DFT results

At the r²SCAN level, FeAsTe (#14) shows a volume of 17.9 Å³ per atom.
At the r2SCAN+rVV10 level, C28H36S2 (#2) shows an energy above hull of 75 meV/atom, a cohesive energy of 4.74 eV/atom and a density of 1.30 g/cm³.